At the r²SCAN level, Sr$_4$PdZn$_3$ intermetallic (No. 25) shows an E above hull of 0.0 meV/atom, a cohesive energy (E$_{coh}$) of 2.29 eV per atom, a total DOS at the Fermi energy of 0.70 per eV per atom, a γ$_{band}$ of 13.20 mJ/(mol K²) and a mass density of 4.47 g/cc.